Calculated properties

When TiNi5 [Cmmm, no. 65] is calculated with r2SCAN+rVV10, the conventional cell volume (Z = 2) is 131.6 Å³.